We ran HSE on HfZrCu [P4/mmm, No. 123] and found that its volume of the conventional unit cell is 115.6 Å³ and its number of formula units Z is 2.

When BaMnBi2O8 [C2/m, No. 12] is calculated with HSE, the volume of the conventional unit cell is 378.9 Å³ and the number of atoms in the cell is 24.

When NaHgAs [Fddd, No. 70] is calculated with r2SCAN+rVV10, the volume of the conventional unit cell (Z = 16) is 1327 Å³.

We ran PBE+D3(BJ) on I [Fmmm, No. 69] and found that its volume of the conventional unit cell is 325.3 Å³, its number of atoms in the cell is 8 and its volume per atom is 40.66 Å³.

When chalcopyrite CuInS2 [I-42d, No. 122] is calculated with GGA-PBEsol, the volume of the conventional unit cell is 332.0 Å³ and the number of formula units Z is 4.

When Rb4O8ICl3 [Imm2, No. 44] is calculated with r²SCAN, the volume of the conventional unit cell (32 atoms) is 656.2 Å³.

When CsLaTiO4 [P4/nmm, No. 129] is calculated with HSE, the volume of the conventional unit cell is 228.2 Å³ and the number of formula units Z is 2.

When Zn7S4Se3 [R3m, No. 160] is calculated with r2SCAN+D4, the volume of the conventional unit cell (hexagonal axes) is 868.0 Å³ and the number of formula units Z is 3.

We ran GGA-PBEsol on NaLaTe2 [P-3m1] and found that its volume of the conventional unit cell is 136.4 Å³ and its number of atoms in the cell is 4.

When Ga3SeS [P2/m, No. 10] is calculated with r²SCAN, the volume of the conventional unit cell (10 atoms) is 202.4 Å³.

When ScGe3N5 [P21] is calculated with r²SCAN, the volume of the conventional unit cell is 234.7 Å³ and the number of formula units Z is 2.

We ran r²SCAN on TiNbAlB6 [P-6m2, No. 187] and found that its volume of the conventional unit cell (Z = 1) is 78.03 Å³.

When NbCo2 [Fd-3m] is calculated with GGA-PBEsol, the volume of the conventional unit cell (24 atoms) is 292.3 Å³ and the volume per atom is 12.18 Å³.

We ran optB86b-vdW on MgGeP2 [I-42d] and found that its volume of the conventional unit cell is 355.7 Å³ and its number of atoms in the cell is 16.

When alpha-PbO [P4/nmm] is calculated with rev-vdW-DF2, the volume of the conventional unit cell (Z = 2) is 81.95 Å³.

We ran GGA-PBEsol on LiCd2AlSe4 [I-42m, No. 121] and found that its volume of the conventional unit cell (16 atoms) is 406.7 Å³.